Task: estimate the MACE-MPA-0 (machine-learned potential) result for MgCd2Zn2O5 (No. 119) (-0.8% biaxial strain parallel to (001)).
Answer: volume per atom 14.0 Å³ per atom

Q: What does r²SCAN give for amorphous zirconium-cobalt-nickel-tantalum (67 at.% Zr, 15 at.% Co, 9 at.% Ni and 9 at.% Ta) (remark: a learned potential made the glass)?
A: The material density is 7.764 g cm⁻³, the mean coordination number is 12.42, the average bond distance is 3.032 angstrom and the formation energy per atom is -0.027 eV/atom.

Task: estimate the r²SCAN result for VFe4Ga (No. 12).
Answer: Ga quadrupolar coupling magnitude 15.5 MHz and highest zero-field quadrupole resonance frequency of the Ga nuclei 7.86 MHz

Task: estimate the r²SCAN+rVV10 with HSE06 band edges result for Li on Sr's site in Sr2AlGeP (P21/m) (site 2e at 0.18 0.25 0.4, in the growth that favours it most).
Answer: formation energy with the Fermi level at midgap 1.63 eV

Q: What does r²SCAN + SOC give for electrons as charge carriers in MgCdGe2As4 (No. 82)?
A: The 300 K Seebeck coefficient when doped to 1e+18 carriers per cubic centimeter is -167 μV K⁻¹, the 300 K Seebeck coefficient when doped to 1e+19 carriers per cubic centimeter is -53 μV K⁻¹ and the 300 K Seebeck coefficient when doped to 1e+20 carriers per cubic centimeter is -60 μV K⁻¹.

Task: estimate the r²SCAN+rVV10 result for TlAgPb2Cl6 (No. 146).
Answer: volume per atom 30.0 Å³ per atom

Task: estimate the r²SCAN+rVV10 result for P4/nmm ZrSiSe(001) on P-31m PbSb2O6(10-12).
Answer: minimum interfacial distance 2.16 angstrom and interface dipole Δ 0.27 eV

Task: estimate the HSE06 result for the complex formed by a N substitutional on Se and a vacant Zn site (N(Se)–Va(Zn)) in cubic ZnSe (remark: the host may rearrange around N_Se–v_Zn(0); N_Se–v_Zn can rearrange into a lower defect).
Answer: metastable acceptor ionization energy (0/-1) 0.72 eV and metastable (0/-1) thermodynamic transition level below the conduction band edge 1.69 eV

Task: estimate the r²SCAN and r²SCAN+rVV10 result for HfCl4 (P2/c).
Answer: highest LO frequency of the IR-active modes 399 cm-1

Task: estimate the r²SCAN result for CaPd6Sn4 (No. 187).
Answer: color coordinate L* 79, a* value -2, colour coordinate b* 3 and CIE 1976 a,b chroma 4

Task: estimate the r²SCAN result for MoSnSb (No. 70).
Answer: Fermi-level density of states g(EF) in the presence of SOC 0.73 per eV per atom

Task: estimate the r²SCAN result for Ti2Cr3Co (No. 166).
Answer: density of states at the Fermi level 0.79 per eV per atom

Task: estimate the r²SCAN result for AgZn5Al (No. 15).
Answer: electric field gradient (EFG) Vzz at silver nuclei 6.42 ×10²¹ V/m², EFG asymmetry parameter η at the Ag site 0.37, electric field gradient (EFG) Vzz at aluminum nuclei 2.40 ×10²¹ V/m², EFG asymmetry parameter η at the Al site 0.60, Al quadrupolar coupling magnitude 8.52 MHz and highest zero-field quadrupole resonance frequency of the Al nuclei 2.41 MHz

Q: What does HSE06 give for AgCu2NiCl6 (No. 148)?
A: The maximum absolute local magnetic moment on Ni (atomic-sphere integration) is 1.69 μ_B and the maximum absolute local magnetic moment on Cu (atomic-sphere integration) is 0.34 μ_B.

Task: estimate the r²SCAN result for ScIrIn5 (No. 123).
Answer: Fermi-level density of states g(EF) in the presence of SOC 0.33 per eV per atom

Task: estimate the r²SCAN+rVV10 result for C5H6N4O3 (No. 14).
Answer: energy above the hull (EAH) 231 meV atom⁻¹, E_coh per atom 4.81 eV/atom and D_calc 1.85 g cm⁻³

Q: What does PBEsol give for VBO4 (I-4)?
A: The formation energy per atom is -2.39 eV/atom.

Task: estimate the r²SCAN result for La3Cu4 (No. 63).
Answer: reflectivity (450 nm) 51 %, reflectivity (550 nm) 67 %, reflectivity (633 nm) 67 % and reflectivity (650 nm) 67 %

Q: What does r²SCAN give for a Sn substitutional on Ta (Sn(Ta)) in TiAl3-type TaPd3 (with 11.1% tin)?
A: The density of states N(E) averaged over approximately EF ± 0.4 eV is 0.369 states/eV per atom.

Q: What does r²SCAN give for Ba5Ga6O14 (No. 36)?
A: The electron–LO-phonon coupling constant αe is 2.06, the electron polaron binding energy is 107 meV, the electron-polaron mass m_pol is 0.57 m0, the hole–LO-phonon Fröhlich coupling αh is 8.91 and the average energy of the polar longitudinal-optic modes is 50 meV.

Task: estimate the r²SCAN+rVV10 result for Ba2CdUS5 (Cmc21).
Answer: average Ba Bader charge 1.49 e, average Cd Bader charge 0.86 e, average U Bader charge 2.10 e and average S Bader charge -1.19 e

Q: What does r²SCAN give for Ni3Co3Se8 (No. 166)?
A: The real relative permittivity (n² − k²) at 633 nm is 1.8 and the optical dielectric constant (imaginary part, 633 nm) is 19.

Q: What does r²SCAN give for Al7P3As2Sb2 (No. 160)?
A: The min. optical phonon freq. at Γ (imag. as negative) is 39.57 cm-1, the direction-averaged lattice contribution to the thermal conductivity at 300 K is 28.15 W/(m K), the κph(300 K) perpendicular to the c axis is 34.71 W/(m K) and the isotropic average of the lattice thermal conductivity tensor at 300 K in the absence of isotopic disorder is 28.36 W/(m K).

Task: estimate the optB88-vdW result for BaSrSTe (No. 160).
Answer: volume per atom 35.1 Å³ per atom